First-principles data

We ran r2SCAN on orthorhombic BaIr2Zn3 (space group Cmcm) and found that its bare Drude plasma energy is 2.80 eV, its minimum unscreened plasma energy over polarizations is 1.77 eV, its ħω of the lowest plasmon is 11.19 eV, its plasmonic figure of merit −ε′/ε″ at 633 nm is 0.25, its opaque-surface solar absorptance α_sol is 42 % and its visible light transmission (VLT) through a 10 nm film is 34 %.